{"compound": "MnSbTe3", "space_group": "Pnma", "method": "r2SCAN+rVV10", "mean Bader basin volume (Mn) [Å³]": 13.2, "mean Bader basin volume (Sb) [Å³]": 27.3, "mean Bader basin volume (Te) [Å³]": 35.7}